DFT results

formula  symmetry  system  method  remark  result
B2Ir2Zn  I4/mmm, no. 139  n-type conduction  r²SCAN + spin-orbit coupling  The undoped crystal's own electrons and holes change the coefficient by 10 μV/K or more up to 10²¹ per cm³ at 300 K, up to 10²¹ at 600 K and up to 10²¹ at 900 K, and the second set's often at heavier doping and lower temperature too. Those values, of which some even have their sign reversed, hang on the overlap, and on giving electrons and holes the same relaxation time. r2SCAN can close a real gap. HSE06 gives these bands no gap  maximum power factor divided by relaxation time at room temperature 1.7 ×10¹⁰ W/(m K² s); maximum power factor divided by relaxation time at 600 K 3.7 ×10¹⁰ W/(m K² s); maximum power factor divided by relaxation time at 900 K 2.6 ×10¹⁰ W/(m K² s)
GeRb2S3  C2/m, no. 12  holes  HSE06 + spin-orbit coupling  -  maximum power factor divided by relaxation time at room temperature 8.5 ×10¹⁰ W/(m K² s); maximum power factor divided by relaxation time at 600 K 13 ×10¹⁰ W/(m K² s); maximum power factor divided by relaxation time at 900 K 15 ×10¹⁰ W/(m K² s)
Ge2OF5  C2/m  electrons  r²SCAN + spin-orbit coupling  -  maximum power factor divided by relaxation time at room temperature 3.2 ×10¹⁰ W/(m K² s); maximum power factor divided by relaxation time at 600 K 8.8 ×10¹⁰ W/(m K² s); maximum power factor divided by relaxation time at 900 K 15 ×10¹⁰ W/(m K² s)
Ba3F12Sc2  P4/mbm, no. 127  n-type conduction  HSE06 + spin-orbit coupling  The electrons are so heavy that they may hop rather than move in bands, which the calculation assumes  maximum power factor divided by relaxation time at room temperature 3.9 ×10¹⁰ W/(m K² s); maximum power factor divided by relaxation time at 600 K 4.7 ×10¹⁰ W/(m K² s); maximum power factor divided by relaxation time at 900 K 4.4 ×10¹⁰ W/(m K² s)
B2O6SrZr  R-3, no. 148  n-type conduction  HSE06 + spin-orbit coupling  -  maximum power factor divided by relaxation time at room temperature 19 ×10¹⁰ W/(m K² s); maximum power factor divided by relaxation time at 600 K 26 ×10¹⁰ W/(m K² s); maximum power factor divided by relaxation time at 900 K 25 ×10¹⁰ W/(m K² s)
CdTe3Zn2  Cc, no. 9  n-type conduction  r²SCAN + spin-orbit coupling  -  maximum power factor divided by relaxation time at room temperature 1.3 ×10¹⁰ W/(m K² s); maximum power factor divided by relaxation time at 600 K 5.9 ×10¹⁰ W/(m K² s); maximum power factor divided by relaxation time at 900 K 20 ×10¹⁰ W/(m K² s)
BaInAsO  Pmc21  electrons  HSE06 + spin-orbit coupling  -  peak thermoelectric power factor per relaxation time at 900 K for a thermopower magnitude of 100 μV/K or more 16 ×10¹⁰ W/(m K² s)
Ba2InO6Ta  Fm-3m, no. 225  n-type conduction  r²SCAN + spin-orbit coupling  -  maximum power factor divided by relaxation time at room temperature 27 ×10¹⁰ W/(m K² s); maximum power factor divided by relaxation time at 600 K 35 ×10¹⁰ W/(m K² s); maximum power factor divided by relaxation time at 900 K 37 ×10¹⁰ W/(m K² s)
CaGeO3  C2/c, no. 15  holes  HSE06 + spin-orbit coupling  -  maximum power factor divided by relaxation time at room temperature 11 ×10¹⁰ W/(m K² s); maximum power factor divided by relaxation time at 600 K 17 ×10¹⁰ W/(m K² s); maximum power factor divided by relaxation time at 900 K 18 ×10¹⁰ W/(m K² s)
K4Na2O6Te  P2_1/c, no. 14  n-type conduction  r²SCAN + spin-orbit coupling  -  maximum power factor divided by relaxation time at room temperature 2.8 ×10¹⁰ W/(m K² s); maximum power factor divided by relaxation time at 600 K 7.6 ×10¹⁰ W/(m K² s); maximum power factor divided by relaxation time at 900 K 14 ×10¹⁰ W/(m K² s)
Ge2O7SrTi  C2, no. 5  holes  HSE06 + spin-orbit coupling  -  maximum power factor divided by relaxation time at room temperature 9.1 ×10¹⁰ W/(m K² s); maximum power factor divided by relaxation time at 600 K 17 ×10¹⁰ W/(m K² s); maximum power factor divided by relaxation time at 900 K 18 ×10¹⁰ W/(m K² s)
As2BRb3  C2/c, no. 15  n-type conduction  HSE06 + spin-orbit coupling  -  peak thermoelectric power factor per relaxation time at room temperature for a thermopower magnitude of 100 μV/K or more 3.9 ×10¹⁰ W/(m K² s)
InO4P  Pnma, no. 62  holes  HSE06 + spin-orbit coupling  -  maximum power factor divided by relaxation time at room temperature 18 ×10¹⁰ W/(m K² s); maximum power factor divided by relaxation time at 600 K 34 ×10¹⁰ W/(m K² s); maximum power factor divided by relaxation time at 900 K 38 ×10¹⁰ W/(m K² s)
NaO6Sr3Ta  R-3c, no. 167  holes  r²SCAN + spin-orbit coupling  -  maximum power factor divided by relaxation time at room temperature 13 ×10¹⁰ W/(m K² s); maximum power factor divided by relaxation time at 600 K 17 ×10¹⁰ W/(m K² s); maximum power factor divided by relaxation time at 900 K 17 ×10¹⁰ W/(m K² s)
SrLa3MgAlO8  Amm2  holes  HSE06 + spin-orbit coupling  -  maximum power factor divided by relaxation time at room temperature 20 ×10¹⁰ W/(m K² s); maximum power factor divided by relaxation time at 600 K 40 ×10¹⁰ W/(m K² s); maximum power factor divided by relaxation time at 900 K 52 ×10¹⁰ W/(m K² s)
AsCuGeS  R3m, no. 160  n-type conduction  r²SCAN + spin-orbit coupling  The undoped crystal's own electrons and holes change the coefficient by 10 μV/K or more up to 10¹⁹ per cm³ at 300 K, up to 10²⁰ at 600 K and up to 10²⁰ at 900 K, and the second set's often at heavier doping and lower temperature too. Those values hang on the overlap, and on giving electrons and holes the same relaxation time. r2SCAN can close a real gap. HSE06 gives these bands a gap of 0.40 eV  maximum power factor divided by relaxation time at room temperature 11 ×10¹⁰ W/(m K² s); maximum power factor divided by relaxation time at 600 K 31 ×10¹⁰ W/(m K² s); maximum power factor divided by relaxation time at 900 K 59 ×10¹⁰ W/(m K² s)
Al3LaO7Sr  Cmm2, no. 35  holes  r²SCAN + spin-orbit coupling  The holes are so heavy that they may hop rather than move in bands, which the calculation assumes  maximum power factor divided by relaxation time at room temperature 8.4 ×10¹⁰ W/(m K² s); maximum power factor divided by relaxation time at 600 K 10 ×10¹⁰ W/(m K² s); maximum power factor divided by relaxation time at 900 K 10 ×10¹⁰ W/(m K² s)
Mg2O4Pd  Imma, no. 74  n-type conduction  HSE06 + spin-orbit coupling  -  maximum power factor divided by relaxation time at room temperature 16 ×10¹⁰ W/(m K² s); maximum power factor divided by relaxation time at 600 K 42 ×10¹⁰ W/(m K² s); maximum power factor divided by relaxation time at 900 K 67 ×10¹⁰ W/(m K² s)
CdIn4P4Se  R3m, no. 160  holes  HSE06 + spin-orbit coupling  -  maximum power factor divided by relaxation time at room temperature 5.0 ×10¹⁰ W/(m K² s); maximum power factor divided by relaxation time at 600 K 17 ×10¹⁰ W/(m K² s); maximum power factor divided by relaxation time at 900 K 32 ×10¹⁰ W/(m K² s)
Nd2O2Se  P-3m1  electrons  HSE06  -  maximum power factor divided by relaxation time at room temperature 6.4 ×10¹⁰ W/(m K² s); maximum power factor divided by relaxation time at 600 K 17 ×10¹⁰ W/(m K² s); maximum power factor divided by relaxation time at 900 K 31 ×10¹⁰ W/(m K² s)
laitakarite (Bi4Se3)  -  n-type conduction  HSE06 + spin-orbit coupling  -  maximum power factor divided by relaxation time at room temperature 12 ×10¹⁰ W/(m K² s); maximum power factor divided by relaxation time at 600 K 30 ×10¹⁰ W/(m K² s); maximum power factor divided by relaxation time at 900 K 42 ×10¹⁰ W/(m K² s)
As3Mg2PSn2  C2, no. 5  holes  HSE06 + spin-orbit coupling  -  maximum power factor divided by relaxation time at room temperature 8.9 ×10¹⁰ W/(m K² s); maximum power factor divided by relaxation time at 600 K 31 ×10¹⁰ W/(m K² s); maximum power factor divided by relaxation time at 900 K 55 ×10¹⁰ W/(m K² s)
spinel O4Sc2Zn  -  n-type conduction  r²SCAN + spin-orbit coupling  -  peak thermoelectric power factor per relaxation time at 900 K for a thermopower magnitude of 100 μV/K or more 14 ×10¹⁰ W/(m K² s)
triclinic CaGe2O5  -  holes  r²SCAN + spin-orbit coupling  -  maximum power factor divided by relaxation time at room temperature 14 ×10¹⁰ W/(m K² s); maximum power factor divided by relaxation time at 600 K 20 ×10¹⁰ W/(m K² s); maximum power factor divided by relaxation time at 900 K 20 ×10¹⁰ W/(m K² s)